Simulation summary

formula, space group, method, longest Zr bond length in the first coordination shell [Å]
ZrSnPt2Se8, P1, r2SCAN+rVV10, 2.808